{"formula": "Cu2SiS3", "sg": "Cmc2_1", "case": "uniaxial strain ε = +1% along [100]", "xc": "PBEsol", "strain energy per atom [meV atom⁻¹]": 0.581, "σ (uniaxial, tension positive) [GPa]": 1.094}
{"formula": "FrPt2Se3", "sg": "R-3m", "xc": "r2SCAN+rVV10 shifted to the HSE06 gap", "RI (long-wavelength limit)": 2.90, "high-frequency dielectric constant ε_∞": 8.42, "n at 589 nm": 3.86, "optical birefringence (λ → ∞)": 0.602, "birefringence at 589 nm": 1.569, "direct-transition absorption onset at α = 1 × 10⁴ cm⁻¹ [eV]": 1.87}
{"formula": "LaBiSnO6", "sg": "P-31c", "xc": "r2SCAN", "largest ω_LO among the polar modes [1/cm]": 622}
{"formula": "pyrite-type lead dioxide", "xc": "r2SCAN", "modulus of rigidity [GPa]": 64.8, "Young's modulus E [GPa]": 172, "negative ratio of transverse to axial strain": 0.32, "ρ_calc [g/cm3]": 10.3, "bulk modulus [GPa]": 161, "universal anisotropy index (5G_V/G_R + K_V/K_R − 6)": 0.16, "experiment": "PbO2 (III): bulk modulus 223 GPa; PbO2 (tetragonal, P42/mnm): density 9375 kg/m³ (293 K)"}
{"formula": "Li2NiPdCd2In2", "sg": "P-4m2", "xc": "r2SCAN", "imaginary part of the interband dielectric function at 0.5 eV": 44, "imaginary part of the interband dielectric function at 0.75 eV": 23, "imaginary part of the interband dielectric function at 1 eV": 8.4, "imaginary part of the interband dielectric function at 1.25 eV": 5.8, "imaginary part of the interband dielectric function at 1.5 eV": 7.1, "imaginary part of the interband dielectric function at 2 eV": 12}
{"formula": "CaB2C6", "sg": "Fmm2", "case": "at T = 600 K", "xc": "r2SCAN", "size of cubic forces relative to harmonic forces in per cent for classical thermal motion": 13, "percentage contribution of four-phonon processes to the scattering of heat-carrying phonons": 9, "coherence contribution to lattice thermal conductivity in percent": 2}
{"formula": "CsLiPbF6", "sg": "P312", "xc": "r2SCAN", "distance to the convex hull [meV atom⁻¹]": 32, "cohesive energy [eV per atom]": 3.76, "ρ_calc [g/cm3]": 4.45, "formation energy per atom including spin-orbit coupling [eV per atom]": -2.583}
{"formula": "MnFeB2", "sg": "Amm2", "xc": "r2SCAN", "modulus of rigidity [GPa]": 188, "Young's modulus E [GPa]": 446}
{"formula": "KAuPSe3", "sg": "C2/m", "case": "uniaxial strain ε = +2.4% along [100]", "xc": "HSE06", "volume per atom [A^3/atom]": 29.1}
{"formula": "V6CrPt", "sg": "Amm2", "xc": "r2SCAN", "magnetization [T]": 0.027, "spin polarization ratio at the Fermi level [%]": 18}
{"formula": "Sr2Ag(BO3)2", "sg": "C2/m", "xc": "r2SCAN", "elastic stiffness constant C44 [GPa]": 34.6, "elastic stiffness constant C55 [GPa]": 32.3, "elastic stiffness constant C66 [GPa]": 9.3, "elastic stiffness constant C15 [GPa]": -1.4, "elastic stiffness constant C25 [GPa]": 1.2, "elastic stiffness constant C35 [GPa]": 3.1}
{"formula": "Lu3Y13O24", "sg": "C2", "xc": "r2SCAN", "upper bound on the polarization switching barrier [meV atom⁻¹]": 163, "polar double-well depth (upper bound) [meV atom⁻¹]": 163, "upper limit of the intrinsic coercive field [MV/cm]": 64.5, "E_nonpolar − E_polar [meV atom⁻¹]": 163}
{"formula": "ordered Ge0.5Si0.5O2", "sg": "I-4", "case": "p-type conduction", "xc": "HSE06 + spin-orbit coupling", "remark": "The holes are so heavy that they may hop rather than move in bands, which the calculation assumes", "S (600 K, doping 1e+18 cm⁻³) [μV K⁻¹]": 914, "S (600 K, doping 1e+19 cm⁻³) [μV K⁻¹]": 715, "S (600 K, doping 1e+20 cm⁻³) [μV K⁻¹]": 517, "S (600 K, doping 1e+21 cm⁻³) [μV K⁻¹]": 318}
{"formula": "Rb2Ca2Si3O9", "sg": "Pc", "xc": "r2SCAN", "Pugh ratio (K/G)": 2.10, "longitudinal wave velocity [km/s]": 5.84, "shear-wave speed c_s [km/s]": 3.15, "average speed of sound [km/s]": 3.52, "Θ_D [K]": 414, "minimum lattice thermal conductivity [W m⁻¹ K⁻¹]": 1.1}
{"formula": "Al(OH)2Br·2H2O", "sg": "C2/c", "xc": "r2SCAN+rVV10", "distance to the convex hull [meV atom⁻¹]": 3, "cohesive energy [eV per atom]": 4.05, "ρ_calc [g/cm3]": 2.28}
{"formula": "Th4N4ClF3", "sg": "Cm", "xc": "DD-RSH-CAM", "calculated band-gap energy [eV]": 4.06}